Computed values

calcium hafnium oxide Ca$_6$HfO$_8$ (Fm$\bar{3}$m, #225), interstitial O, in the growth that favours it most by r²SCAN with HSE06 band edges → defect formation energy ΔH$_D$,q (q = +1, E$_F$ = E$_V$) 1.10 eV, defect formation energy ΔH$_D$,q (q = -1, E$_F$ = E$_V$) 5.37 eV, defect formation energy ΔH$_D$,q (q = -2, E$_F$ = E$_V$) 9.44 eV